compound, symmetry, system, expt., theory, remark, result
Na2Lu2B2TeO10, P21/c, -, -, r2SCAN+rVV10, -, shear modulus 52 GPa; Young's modulus 136 GPa
Li3Ca2TaSe6, C2/m, -, -, r²SCAN, -, field gradient Vzz (Ca) -0.27 ×10²¹ V/m²; field gradient's asymmetry (Ca) 0.55; quadrupole coupling size (Ca) 0.271 MHz; highest NQR line (Ca) 0.056 MHz; field gradient Vzz (Ta) -3.45 ×10²¹ V/m²; field gradient's asymmetry (Ta) 0.46
(O2)Bi2F6, Cmce, -, -, r2SCAN+rVV10, -, bulk modulus 24 GPa
Eu2NbVO6, P21/c, -, -, r2SCAN+U, -, quadrupole coupling size (Nb) 12.6 MHz; highest NQR line (Nb) 2.09 MHz; field gradient Vzz (V) 4.08 ×10²¹ V/m²; field gradient's asymmetry (V) 0.25; quadrupole coupling size (V) 5.13 MHz; highest NQR line (V) 1.09 MHz
CuGeAsTe, Pca21, -, -, r²SCAN, -, shear modulus 31 GPa; Young's modulus 80 GPa
(1-10) Lu3CuO6 surface, P-1, "terminated by O over O and O, from the bulk band edges", -, HSE06, -, surface ionization energy 7.0 eV
K4Cu4OCl10, C2/c, -, -, r²SCAN, -, gap slope with pressure -11.9 meV/GPa; calculated gap slope with log volume 0.20 eV; calculated least direct gap slope with log volume 0.20 eV; log moment slope with log volume 0.09; hydrostatic bulk modulus 16.5 GPa
cubic perovskite TlMnCl3, Pm-3m, -, -, r2SCANh, -, elastic constant C33 68.4 GPa; elastic constant C44 17.9 GPa; elastic constant C66 17.9 GPa
BaSr14Mg, Amm2, -, -, r²SCAN, -, cohesive energy 1.77 eV/atom; density 2.64 g/cm³
ScAg2Ga2, R-3m, -, -, r²SCAN, -, reflectance (450 nm) 51 %; reflectance (550 nm) 54 %; reflectance (633 nm) 56 %; reflectance (650 nm) 57 %
a-Ge14S49Sb37, -, -, -, r2SCAN+rVV10, a learned potential made the glass, harmonic heat capacity (500 K) 0.342 J/(g K); harmonic heat capacity (600 K) 0.345 J/(g K)
RbGaO2, Pbca, substitutional N on the O site, -, "the study of a defect (r2SCAN, against HSE06's band edges)", -, "peak energy of the acceptor's emission 2.08 eV; defect's formation energy in mid-gap, under the growth that favours it 2.00 eV"
Y4Ti3O12, P-1, -, -, r2SCAN shifted to the HSE06 gap, -, refractive index at long wavelengths 2.05; electronic permittivity 4.20; refractive index at 589 nm 2.10; birefringence at long wavelengths 0.088; birefringence at 589 nm 0.098; Abbe number 32
CoIr2, P63/mmc, -, -, r²SCAN, -, bulk modulus 312 GPa
Ti3VRu4, Pmmm, 99Ru nuclear gamma resonance (NGR) spectrum, -, r²SCAN, -, mean isomer shift against Ru metal 0.04 mm/s
SrCa3Te4, Cmmm, "substitutional Nd on the Ca site, site 2b at 0.5 0 0", -, HSE06, 4f levels left out, transition level above valence band (+1/0) 2.12 eV; transition level below conduction band (+1/0) 0.19 eV
CoVSe3, Ama2, -, -, r2SCAN+rVV10, -, hole mass (along b) 2.1 m_e; hole mass (along a) 2.5 m_e; hole mass (along c) 5.2 m_e
Cu3Nb2O8, P-1, -, -, r²SCAN, -, bulk over shear modulus 2.18; longitudinal sound speed 5.82 km/s; transverse sound speed 3.10 km/s; mean sound speed 3.47 km/s; Debye temperature 457 K; minimum lattice thermal conductivity 1.3 W/(m K)
orthorhombic LaYO3 (110) with a palmierite-type Ba3V2O8 (0001) overlayer, -, -, -, r2SCAN+rVV10 with HSE06 band edges, -, valence offset (film less substrate) -1.61 eV; conduction offset (film less substrate) -2.62 eV
Fe2Pd5Zn, Pbam, -, -, r²SCAN, -, mean Bader charge (Fe) 0.79 e; mean Bader charge (Pd) -0.41 e; mean Bader charge (Zn) 0.46 e
Re2OsC, P63/mmc, -, -, PBEsol, -, volume 12 Å³ per atom
AlNbO4, I41md, -, -, MACE-MPA-0 (machine-learned potential), -, lowest optical phonon at the zone centre (negative if imaginary) 114.6 cm⁻¹
NaCl2, I4/mmm, -, -, MACE-MPA-0 (machine-learned potential), without LO-TO splitting, top optical phonon 476 cm⁻¹
Zn2GeO4, R-3, -, band gap = 4.68 eV, HSE06, -, calculated smallest direct gap 4.045 eV
Ba2Ca2BiSbO, I4mm, free carriers (electrons), -, r2SCAN + spin-orbit coupling, "The undoped crystal's own electrons and holes change the coefficient by 10 μV/K or more up to 10¹⁸ per cm³ at 600 K and up to 10¹⁹ at 900 K, and the second set's often at heavier doping and lower temperature too. Those values hang on the gap, and on giving electrons and holes the same relaxation time. r2SCAN usually makes a gap too narrow. HSE06 gives these bands a gap of 0.39 eV", Seebeck coefficient at 300 K (doping 1e+18 per cm³) -297 μV/K; Seebeck coefficient at 300 K (doping 1e+19 per cm³) -129 μV/K; Seebeck coefficient at 300 K (doping 1e+20 per cm³) -42 μV/K
La10Ga3Ge3, P-62m, -, -, r²SCAN, -, electrons outside the atoms per formula unit 0.05
Sr2CaGa8, Immm, -, -, r²SCAN, -, energy of formation -0.5 eV per atom
VPt3Se6Te2, P3m1, -2% uniaxial strain along [11-20], -, SCAN+rVV10, -, spin polarisation near the Fermi level 37.98 %; largest spin moment on one atom 1.850 μB
Mg4GaBi2, P1, -, -, r²SCAN, -, plasma frequency 2.01 eV; rms Fermi velocity 4.82 ×10⁵ m/s; resistivity times mean free path 65.5 ×10⁻¹⁶ Ω m²; lowest plasma frequency 1.32 eV; highest plasma frequency 2.75 eV; resistivity times mean free path along best axis 40.2 ×10⁻¹⁶ Ω m²
C12H13BF2O4, P-1, -, -, r2SCAN+rVV10, -, field gradient Vzz (B) 0.53 ×10²¹ V/m²; field gradient's asymmetry (B) 0.08; quadrupole coupling size (B) 0.524 MHz; highest NQR line (B) 0.262 MHz
β-HgCrO4, -, at 300 K, -, r²SCAN, -, lattice thermal conductivity 1.5 W/(m K); isotopically pure lattice thermal conductivity 1.5 W/(m K); lattice thermal conductivity in 100 nm grains 1.4 W/(m K); lattice thermal diffusivity 0.70 mm²/s; isochoric heat capacity 2.10 MJ/(m³ K); heat capacity weighted anharmonic linewidth percent of frequency 7.7
YSc4GaN6, P-3m1, -, -, LDA, -, lowest optical phonon at the zone centre (negative if imaginary) 93.22 cm⁻¹